Simulation summary

| crystal | space group | system | functional | result |
|---|---|---|---|---|
| cubic ScFe3C | Pm-3m, No. 221 | double counting: fixed, bands: pbesol, kelvin: 600 | PBEsol+DMFT at 600 K with a fixed double counting | magnetic ions' share of the states at the poorer edge of the gap by DMFT, taken as 0 if there is no gap or a wide band sets it 0.00 % |
| (100)-oriented monoclinic C7H9BrCuN surface | C2/c, No. 15 | Cu-terminated, with H beneath, from the bulk band edges | r2SCAN+rVV10 | surface electron affinity 2.87 eV |